First-principles data

With HSE06, we obtain for Cs2AcIO6 (Fm-3m) a cell volume V (40 atoms) of 684.4 Å³.